DFT results

crystal	theory	bulk over shear modulus	longitudinal sound speed [km/s]	transverse sound speed [km/s]	mean sound speed [km/s]	Debye temperature [K]	minimum lattice thermal conductivity [W/(m K)]
NaCl-type RaO	r2SCAN meta-GGA	2.09	3.60	1.94	2.17	225	0.51